First-principles data

DFT-r2SCAN gives TaNbSi2Sb2 (P4mm, tetragonal) a zz component of the Ta electric-field-gradient tensor in its principal axis system of -16.3 ×10²¹ V/m², an EFG asymmetry parameter η at the Ta site of 0.00, a Ta quadrupolar coupling constant CQ (absolute value) of 1246 MHz, a max. NQR freq. (Ta) of 267 MHz, a zz component of the Nb electric-field-gradient tensor in its principal axis system of -5.96 ×10²¹ V/m² and an EFG asymmetry parameter η at the Nb site of 0.00.

DFT-r2SCAN gives HfZr3In2C2 (P3m1) a zz component of the Hf electric-field-gradient tensor in its principal axis system of 11.4 ×10²¹ V/m², an EFG asymmetry parameter η at the Hf site of 0.00, a Hf quadrupolar coupling constant CQ (absolute value) of 930 MHz and a max. NQR freq. (Hf) of 199 MHz.

DFT-r2SCAN gives Pd3InSb2 (P2_1/m, monoclinic) a zz component of the In electric-field-gradient tensor in its principal axis system of 5.02 ×10²¹ V/m², an EFG asymmetry parameter η at the In site of 0.97, an In quadrupolar coupling constant CQ (absolute value) of 93.7 MHz and a max. NQR freq. (In) of 14.4 MHz.

DFT-r2SCAN predicts that kesterite-type copper zinc silicon selenide has a zz component of the Se electric-field-gradient tensor in its principal axis system of 24.0 ×10²¹ V/m² and an EFG asymmetry parameter η at the Se site of 0.31.

DFT-r2SCAN gives Bi2ZnB2O7 (Pba2) a zz component of the Zn electric-field-gradient tensor in its principal axis system of 2.09 ×10²¹ V/m², an EFG asymmetry parameter η at the Zn site of 1, a Zn quadrupolar coupling constant CQ (absolute value) of 6.16 MHz and a max. NQR freq. (Zn) of 1.63 MHz.

r2SCAN+rVV10 gives BaIn2Se2S2 (Cccm) a zz component of the Ba electric-field-gradient tensor in its principal axis system of 4.90 ×10²¹ V/m², an EFG asymmetry parameter η at the Ba site of 0.29, a Ba quadrupolar coupling constant CQ (absolute value) of 27.9 MHz, a max. NQR freq. (Ba) of 14.2 MHz, a zz component of the In electric-field-gradient tensor in its principal axis system of -7.91 ×10²¹ V/m² and an EFG asymmetry parameter η at the In site of 0.34.

DFT-r2SCAN gives AgCuIn2S4 (I-4, tetragonal) a zz component of the Ag electric-field-gradient tensor in its principal axis system of -0.33 ×10²¹ V/m², an EFG asymmetry parameter η at the Ag site of 0.00, a zz component of the Cu electric-field-gradient tensor in its principal axis system of 1.11 ×10²¹ V/m², an EFG asymmetry parameter η at the Cu site of 0.00, a Cu quadrupolar coupling constant CQ (absolute value) of 5.91 MHz and a max. NQR freq. (Cu) of 2.95 MHz.

r2SCAN+rVV10 predicts that C17H16BrNO (P2_1, monoclinic) has a zz component of the O electric-field-gradient tensor in its principal axis system of -18.1 ×10²¹ V/m², an EFG asymmetry parameter η at the O site of 0.32, an O quadrupolar coupling constant CQ (absolute value) of 11.2 MHz, a max. NQR freq. (O) of 3.29 MHz, a zz component of the N electric-field-gradient tensor in its principal axis system of -10.9 ×10²¹ V/m² and an EFG asymmetry parameter η at the N site of 0.12.

r2SCAN+rVV10 predicts that La4GdSe5 (R-3m, rhombohedral) has a zz component of the Gd electric-field-gradient tensor in its principal axis system of 1.40 ×10²¹ V/m², an EFG asymmetry parameter η at the Gd site of 0.40, a Gd quadrupolar coupling constant CQ (absolute value) of 43.0 MHz and a max. NQR freq. (Gd) of 22.1 MHz.

r2SCAN+rVV10 gives Tl2UPu2S6 (C2/m, monoclinic) a zz component of the Tl electric-field-gradient tensor in its principal axis system of -6.08 ×10²¹ V/m² and an EFG asymmetry parameter η at the Tl site of 0.10.

DFT-r2SCAN gives RbCaZrF7 (Cmcm, orthorhombic) a zz component of the Rb electric-field-gradient tensor in its principal axis system of -4.48 ×10²¹ V/m², an EFG asymmetry parameter η at the Rb site of 0.57, a Rb quadrupolar coupling constant CQ (absolute value) of 14.4 MHz, a max. NQR freq. (Rb) of 7.61 MHz, a zz component of the Ca electric-field-gradient tensor in its principal axis system of -1.56 ×10²¹ V/m² and an EFG asymmetry parameter η at the Ca site of 0.79.

DFT-r2SCAN predicts that HfAuZn (P6_3/mmc, hexagonal) has a zz component of the Zn electric-field-gradient tensor in its principal axis system of 0.63 ×10²¹ V/m², an EFG asymmetry parameter η at the Zn site of 0.11, a Zn quadrupolar coupling constant CQ (absolute value) of 1.84 MHz and a max. NQR freq. (Zn) of 0.552 MHz.

DFT-r2SCAN predicts that CsNaThO3 (P21/m) has a zz component of the Cs electric-field-gradient tensor in its principal axis system of -21.7 ×10²¹ V/m², an EFG asymmetry parameter η at the Cs site of 0.02, a Cs quadrupolar coupling constant CQ (absolute value) of 1.80 MHz, a max. NQR freq. (Cs) of 0.385 MHz, a zz component of the Na electric-field-gradient tensor in its principal axis system of -2.10 ×10²¹ V/m² and an EFG asymmetry parameter η at the Na site of 0.57.

DFT-r2SCAN gives Ba4Hg3In (I4/mmm, tetragonal) a zz component of the Ba electric-field-gradient tensor in its principal axis system of -2.54 ×10²¹ V/m², an EFG asymmetry parameter η at the Ba site of 0.61, a Ba quadrupolar coupling constant CQ (absolute value) of 14.5 MHz and a max. NQR freq. (Ba) of 7.68 MHz.

r2SCAN+rVV10 gives hungchaoite (MgB4O5(OH)4·7H2O) a zz component of the Mg electric-field-gradient tensor in its principal axis system of -0.191 ×10²¹ V/m², an EFG asymmetry parameter η at the Mg site of 0.17, a Mg quadrupolar coupling constant CQ (absolute value) of 0.917 MHz and a max. NQR freq. (Mg) of 0.274 MHz.

DFT-r2SCAN gives CaRh2Cu4 (I4/mmm, tetragonal) a zz component of the Ca electric-field-gradient tensor in its principal axis system of 0.64 ×10²¹ V/m², an EFG asymmetry parameter η at the Ca site of 0.00, a Ca quadrupolar coupling constant CQ (absolute value) of 0.636 MHz, a max. NQR freq. (Ca) of 0.136 MHz, a zz component of the Rh electric-field-gradient tensor in its principal axis system of 4.41 ×10²¹ V/m² and an EFG asymmetry parameter η at the Rh site of 0.00.

DFT-r2SCAN gives Y6Ru5Cu (Cmmm) a zz component of the Cu electric-field-gradient tensor in its principal axis system of 1.25 ×10²¹ V/m², an EFG asymmetry parameter η at the Cu site of 0.05, a Cu quadrupolar coupling constant CQ (absolute value) of 6.64 MHz and a max. NQR freq. (Cu) of 3.32 MHz.

r2SCAN+U predicts that CdFe2PaO6 (P1) has a zz component of the Cd electric-field-gradient tensor in its principal axis system of 5.49 ×10²¹ V/m² and an EFG asymmetry parameter η at the Cd site of 0.44.

r2SCAN+U predicts that Ba2LaCu3O6 (P4/mmm) has a zz component of the Ba electric-field-gradient tensor in its principal axis system of 13.8 ×10²¹ V/m², an EFG asymmetry parameter η at the Ba site of 0.00, a Ba quadrupolar coupling constant CQ (absolute value) of 78.5 MHz, a max. NQR freq. (Ba) of 39.3 MHz, a zz component of the La electric-field-gradient tensor in its principal axis system of -11.3 ×10²¹ V/m² and an EFG asymmetry parameter η at the La site of 0.00.

DFT-r2SCAN gives Ir2ZnB2 (I4/mmm) a zz component of the Zn electric-field-gradient tensor in its principal axis system of 1.05 ×10²¹ V/m², an EFG asymmetry parameter η at the Zn site of 0.00, a Zn quadrupolar coupling constant CQ (absolute value) of 3.09 MHz, a max. NQR freq. (Zn) of 0.926 MHz, a zz component of the B electric-field-gradient tensor in its principal axis system of -1.21 ×10²¹ V/m² and an EFG asymmetry parameter η at the B site of 0.00.

DFT-r2SCAN gives Mn3Ge (Pmmn, orthorhombic) a zz component of the Ge electric-field-gradient tensor in its principal axis system of -2.19 ×10²¹ V/m², an EFG asymmetry parameter η at the Ge site of 0.00, a Ge quadrupolar coupling constant CQ (absolute value) of 10.4 MHz and a max. NQR freq. (Ge) of 1.73 MHz.

DFT-r2SCAN predicts that Sc5Mg2Rh2Pd (P4/mbm, tetragonal) has a zz component of the Mg electric-field-gradient tensor in its principal axis system of -0.51 ×10²¹ V/m², an EFG asymmetry parameter η at the Mg site of 0.02, a Mg quadrupolar coupling constant CQ (absolute value) of 2.48 MHz, a max. NQR freq. (Mg) of 0.743 MHz, a zz component of the Rh electric-field-gradient tensor in its principal axis system of -7.31 ×10²¹ V/m² and an EFG asymmetry parameter η at the Rh site of 0.70.

r2SCAN+rVV10 predicts that CH6N2OS (P2_1/c, monoclinic) has a zz component of the C electric-field-gradient tensor in its principal axis system of 3.22 ×10²¹ V/m², an EFG asymmetry parameter η at the C site of 0.24, a zz component of the O electric-field-gradient tensor in its principal axis system of -13.6 ×10²¹ V/m², an EFG asymmetry parameter η at the O site of 0.82, an O quadrupolar coupling constant CQ (absolute value) of 8.44 MHz and a max. NQR freq. (O) of 2.30 MHz.

DFT-r2SCAN gives LaNi3Ga4 (P4/mmm, tetragonal) a zz component of the La electric-field-gradient tensor in its principal axis system of 9.25 ×10²¹ V/m², an EFG asymmetry parameter η at the La site of 0.00, a La quadrupolar coupling constant CQ (absolute value) of 46.1 MHz, a max. NQR freq. (La) of 9.87 MHz, a zz component of the Ga electric-field-gradient tensor in its principal axis system of 3.55 ×10²¹ V/m² and an EFG asymmetry parameter η at the Ga site of 0.70.